| crystal | symmetry | functional | result |
|---|---|---|---|
| MgLaScIn | F-43m | r²SCAN | volume of the unit cell 426.1 Å³; number of atoms in the cell 16; volume per atom 26.63 Å³ |
| ordered BaSe0.8Te0.2 | #87 | HSE06 | volume of the conventional unit cell (20 atoms) 757.4 Å³ |
| K3 O5 Re1 | #148 | r²SCAN | unit cell volume (hexagonal axes) 1191 Å³; number of formula units Z 6 |
| Pt4 Ti3 | #139 | MACE-MPA-0 (machine-learned potential) | cell volume 223.9 Å³; number of atoms in the cell 14 |
| cobalt digermanide (CoGe2) | #225 | r²SCAN | unit cell volume (12 atoms) 175.3 Å³ |
| ordered GaSb0.5As0.5 | #115 | r²SCAN | volume of the unit cell (8 atoms) 206.0 Å³ |
| Ir1 La1 P1 Si1 | #129 | HSE06 | unit cell volume 158.3 Å³; number of atoms in the cell 8 |
| Mg1 N4 Sc1 Zr2 | #123 | r²SCAN | unit-cell volume (Z = 1) 91.92 Å³ |